DFT results

crystal & space group & theory & remark & directionally averaged hole effective mass (harmonic mean) [mₑ] \\
\hline
CdPtH6 & R-3 & HSE & doubtful & 0.419 \\